Computed values

According to r2SCAN+U+rVV10, (NH4)2Mn3(P2O7)2·2H2O (P21/c) has a K/μ of 2.59, a longitudinal speed of sound of 5.65 km s⁻¹, a transverse elastic wave velocity vt of 2.85 km s⁻¹, an average sound velocity of 3.20 km s⁻¹, a Debye characteristic temperature of 447 K and a lower limit of lattice thermal conductivity of 1.4 W/m-K.
At the DFT (r2SCAN) level, orthorhombic intermetallic CaRhIr (Imma) (remark: metallic, and in good metals electrons carry most of the heat) shows a K/μ of 2.49, a longitudinal speed of sound of 4.82 km s⁻¹, a transverse elastic wave velocity vt of 2.47 km s⁻¹, an average sound velocity of 2.76 km s⁻¹, a Debye characteristic temperature of 316 K and a lower limit of lattice thermal conductivity of 0.80 W/m-K.
According to DFT (r2SCAN), orthorhombic intermetallic Sc₂Zn₃ (Cmcm) (remark: metallic, and in good metals electrons carry most of the heat) has a K/μ of 1.60, a longitudinal speed of sound of 5.33 km s⁻¹, a transverse elastic wave velocity vt of 3.11 km s⁻¹, an average sound velocity of 3.45 km s⁻¹, a Debye characteristic temperature of 393 K and a lower limit of lattice thermal conductivity of 0.94 W/m-K.
According to DFT (r2SCAN), tetragonal Sc₂NiAl₄Si₂ (scandium nickel aluminum silicide) (I4/mmm) (remark: metallic, and in good metals electrons carry most of the heat) has a K/μ of 1.59, a longitudinal speed of sound of 7.57 km s⁻¹, a transverse elastic wave velocity vt of 4.43 km s⁻¹, an average sound velocity of 4.91 km s⁻¹, a Debye characteristic temperature of 575 K and a lower limit of lattice thermal conductivity of 1.4 W/m-K.
According to DFT (r2SCAN), orthorhombic intermetallic HfTi₅ (Immm) (remark: metallic, and in good metals electrons carry most of the heat) has a K/μ of 1.65, a longitudinal speed of sound of 5.44 km s⁻¹, a transverse elastic wave velocity vt of 3.15 km s⁻¹, an average sound velocity of 3.50 km s⁻¹, a Debye characteristic temperature of 396 K and a lower limit of lattice thermal conductivity of 0.94 W/m-K.
At the DFT (r2SCAN) level, orthorhombic ordered YIn₂.₅Ga₀.₅ (Pbam) (remark: metallic, and in good metals electrons carry most of the heat) shows a K/μ of 2.08, a longitudinal speed of sound of 3.77 km s⁻¹, a transverse elastic wave velocity vt of 2.04 km s⁻¹, an average sound velocity of 2.27 km s⁻¹, a Debye characteristic temperature of 236 K and a lower limit of lattice thermal conductivity of 0.53 W/m-K.
According to DFT (r2SCAN), hexagonal intermetallic MnCu₃ (P6₃/mmc) (remark: metallic, and in good metals electrons carry most of the heat) has a K/μ of 2.73, a longitudinal speed of sound of 4.96 km s⁻¹, a transverse elastic wave velocity vt of 2.46 km s⁻¹, an average sound velocity of 2.76 km s⁻¹, a Debye characteristic temperature of 356 K and a lower limit of lattice thermal conductivity of 1.0 W/m-K.
According to DFT (r2SCAN), orthorhombic Pd₃Se₂ (palladium selenide) (Cmcm) (remark: metallic, and in good metals electrons carry most of the heat) has a K/μ of 4.17, a longitudinal speed of sound of 4.28 km s⁻¹, a transverse elastic wave velocity vt of 1.83 km s⁻¹, an average sound velocity of 2.06 km s⁻¹, a Debye characteristic temperature of 238 K and a lower limit of lattice thermal conductivity of 0.66 W/m-K.